Calculated properties

Sr₃SbCl₃ (Pm-3m); r²SCAN+rVV10; ΔE(VB1–VB2): 0.00 eV
BaNiP₂O₇ (barium nickel pyrophosphate) (P-1); r²SCAN+U; root-mean-square displacement of barium atoms along a at 298 K: 0.095 angstrom; root-mean-square displacement of barium atoms along b at 298 K: 0.093 angstrom; rms displacement of Ba along c at 298 K: 0.086 angstrom; root-mean-square displacement of nickel atoms along a at 298 K: 0.072 angstrom; root-mean-square displacement of nickel atoms along b at 298 K: 0.101 angstrom; rms displacement of Ni along c at 298 K: 0.080 angstrom
non-crystalline (Ta₂O₅)₀.₈₆(Nb₂O₅)₀.₁₄; r²SCAN+rVV10 (remark: a learned potential made the glass); Cahill-Watson-Pohl minimum thermal conductivity at T = 300 K: 0.75 W/(m·K); Cahill–Pohl κ_min in the high-temperature limit: 0.81 W/(m·K); longitudinal speed of sound: 4.04 km/s; shear sound velocity: 2.19 km/s
AuNiY₂ (P2₁/m); r2SCAN; worst-axis ρ_0λ: 26.7 ×10⁻¹⁶ Ω m²
Heusler SnPd₂Tb; r2SCAN; g(E_F): 0.48 per eV per atom
ZnAg₃CuHf (R3m); HSE06; wavenumber of the lowest-lying optical phonon at the Brillouin zone centre (negative if imaginary): -32.79 cm⁻¹
NaTl-type InNa; r2SCAN; average volume of sodium atoms by Bader partitioning: 10.2 Å^3; average volume of indium atoms by Bader partitioning: 38.9 Å^3
BaGeP₂ (C2/c); r²SCAN+rVV10; B_0: 55 GPa
SbNS₂F₆ (C2/m); r²SCAN+rVV10; calculated E_g^dir: 2.75 eV; calculated band gap in the presence of spin-orbit coupling: 2.71 eV
Pb2Cd2SSe3 (P1), neutral Cd vacancy (next to 2 S and 2 Se), 32-atom cell, from the pure elements; PBEsol; E_f: 2.87 eV
InNiMg₃ (Pmma); r2SCAN; bandwidth of hyperbolic dispersion: 0.00 eV; absorptive part ε_2 of the interband dielectric function averaged from 800 to 2500 nm: 55
C₁₂H₂₄Br₂CaN₆O₇ (C2); r²SCAN+rVV10 and r²SCAN (remark: signs depend on the cell's orientation); piezoelectric coefficient e14: 0.02 C/m2; piezoelectric coefficient e16: 0.01 C/m2; piezoelectric coefficient e21: 0.13 C/m2; piezoelectric coefficient e22: 0.15 C/m2; piezoelectric coefficient e23: -0.10 C/m2; piezoelectric coefficient e25: -0.07 C/m2
antiperovskite Mg₃AsN (Pm-3m); HSE06; calculated energy band gap: 2.31 eV
MoSc₂C₃ (Pbam); r2SCAN; absorption cross section per unit volume of a small sphere in water from 400 to 700 nm: 16 μm²/μm³; absorption cross section per unit volume of a small sphere in water from 700 to 1350 nm: 6.4 μm²/μm³
In₃Na₃GeI₈ (R-3m); r²SCAN+rVV10; principal component of the electric field gradient at the sodium site: 0.133 ×10²¹ V/m²; asymmetry parameter of the electric field gradient at Na: 0.63; Na quadrupolar coupling constant C_Q (absolute value): 0.335 MHz; highest Na NQR frequency: 0.178 MHz; principal component of the electric field gradient at the indium site: -1.91 ×10²¹ V/m²; asymmetry parameter of the electric field gradient at In: 0.66
Ge₂SbTe₄ (C2/m); PBEsol; density of states N(E) averaged over approximately E_F ± 0.2 eV: 0.387 states/eV per atom; polycrystalline shear modulus in the Voigt-Reuss-Hill approximation: 15.38 GPa; polycrystalline Young's modulus (Hill): 40.66 GPa; Poisson's ratio (Hill): 0.322; isotropic aggregate V_P: 3.059 km/s; shear sound speed (polycrystalline): 1.567 km/s